Simulation summary

r²SCAN+rVV10 predicts that BiCO₃ (R3̄m) has an incompressibility of 61 GPa.
DFT (PBEsol) predicts that PbCu₂O₂ (C2/c) has a formation energy from the elements of -0.69 eV/atom.
DFT (PBEsol) gives KHS (P2₁/m) (+2.4% biaxial strain in the (001) plane, other dimensions held) a strain-induced change in total energy of 3.056 meV atom⁻¹ and a mean in-plane stress σ∥ (positive = tensile) of 0.847 GPa.
SevenNet-0 (machine-learned potential) gives Ta₂Co₉Ni (P4/mmm) an elastic stiffness constant C44 of 97.17 GPa, a VRH Poisson's ratio of 0.355, a longitudinal sound speed in the polycrystalline material of 5.124 km/s, an aggregate shear-wave velocity VS of 2.431 km/s and a Debye temperature (elastic) of 358.9 K.
DFT (PBEsol) gives RbK5P2 (P3m1) an incompressibility of 15 GPa.
r²SCAN+rVV10 predicts that C₁₆H₉ClF₃N₃O₂ (Pc) has a nearest-neighbour C–C distance of 1.38 Å and a distance between the nearest carbon and chlorine atoms of 1.73 Å.
DFT-LDA gives Sr₂P (I4₁/amd) a density of states within about 0.2 eV of the Fermi energy of 0.800 states/eV per atom.
DFT (PBEsol) predicts that Ti₄NiGaC₂ (P6̄m2) has a lowest optical phonon frequency at Γ (imaginary shown as negative) of 86.79 cm-1.
DFT (PBEsol) predicts that Ta₃Pd₂ (I4/mmm) has a lowest optical phonon frequency at Γ (imaginary shown as negative) of 102.7 cm-1, an e-ph resistivity at room temperature (I ∥ ab) of 15.76 micro-ohm cm, a phonon-limited resistivity along the c axis at room temperature of 37.04 micro-ohm cm, an electron-phonon coupling parameter of 0.494 and a mean free path of electrons at room temperature of 5.760 nm.
r²SCAN+U+rVV10 gives MnSnBr4 (C2/m) a largest magnetic moment from the spin density integrated over an atomic sphere of 4.57 μB.
r2SCAN meta-GGA predicts that the Mn₂CoGe(011) surface (Imm2) (a half layer of Mn termination above Mn and Co) has an electron work function of 3.81 eV.
r²SCAN with HSE06 band edges predicts that C replacing P in Ba₃Si₄P₆ (P2₁/m) (site 4f at 0.29 0.0 0.18) has a (+/-) charge transition level above the VBM of 0.54 eV and a (+/-) charge transition level below the CBM of 0.55 eV.
MACE-MPA-0 (machine-learned potential) predicts that W₄AlC₂As (P6̄m2) has a lowest optical phonon frequency at Γ (imaginary shown as negative) of 48.13 cm-1.
r2SCAN meta-GGA gives LaAuAl₅ (P4/mmm) a worst-axis ρ0λ of 33.3 ×10⁻¹⁶ Ω m².
r2SCAN meta-GGA predicts that Ba4YNp3O12 (C2/m) has a total spin magnetic moment with spin-orbit coupling of 1.89 μB per formula unit.
r²SCAN+rVV10 predicts that Ba₂Ag₃ZnSb₄ (P4̄m2) has a Drude plasma energy ħΩ_p of 4.25 eV, a root-mean-square Fermi velocity of 10.6 ×10⁵ m/s, an electrical resistivity times electron MFP of 32.6 ×10⁻¹⁶ Ω m², a plasma frequency along the direction where it is lowest of 0.61 eV, a maximum Drude plasma frequency of 5.19 eV and a figure of merit ρλ along the optimal transport axis of 22.2 ×10⁻¹⁶ Ω m².
r²SCAN+rVV10 predicts that C-Si-N-H glass (29 at.% Si, 26 at.% N and 13 at.% H, balance C, ρ = 2.337 g/cm³) (remark: a learned potential made the glass; this method failed its lab check; its conductivities tend to be low) has a kAF (T = 600 K) of 1.25 W/m·K.
r²SCAN+rVV10 with HSE06 band edges gives Li replacing Ca in SrCaSe₂ (P4/nmm) (remark: further charges may be stable) a no. of unpaired electrons for defect charge 0 of 1 and a no. of unpaired electrons for defect charge -1 of 0.00.
r²SCAN+rVV10 predicts that In₂GeS (I4̄2d) has a distance to the convex hull of 33 meV atom⁻¹, a crystal binding energy relative to isolated atoms of 3.43 eV/atom and a theoretical density of 5.07 g/cm³.
r2SCAN meta-GGA gives MnCr₂Se₂S₂ (F4̄3m) a pressure coefficient of the band gap dE_g/dP of 9.9 meV/GPa, a computed volumetric deformation potential of the energy gap of -0.79 eV, a computed slope of the minimum direct gap vs. ln(V/V0) of 0.34 eV, a d ln M/d ln V of 0.36 and a bulk modulus of 79.2 GPa.
r2SCAN meta-GGA gives SrAu2In2 (Pnma) a reflectance at 450 nm of 50 %, a reflectance at 550 nm of 65 %, a reflectance at 633 nm of 70 % and a reflectance at 650 nm of 70 %.
HISS gives VRe2 (I4/mmm) a lowest optical phonon frequency at Γ (imaginary shown as negative) of 159.3 cm-1.
r2SCAN meta-GGA gives BaSr₂F₇ (C2/m) a net spin moment of 0.10 μB/atom.
r²SCAN+rVV10 with HSE06 band edges gives Fm3̄m CrN(100) on top of Pm3̄m RbMnF₃(100) a valence band offset of CrN with respect to RbMnF₃ of 2.32 eV and a conduction band offset of CrN with respect to RbMnF₃ of -1.55 eV.